DFT results

| compound | space group | system | functional | remark | enthalpy of solution at saturation [eV] | volume change of the host lattice [Å³ per solute atom] |
|---|---|---|---|---|---|---|
| Cr2VC | Cmcm | isolated Ge solute atom | DFT (r2SCAN) | it replaces V | 1.13 | 1.8 |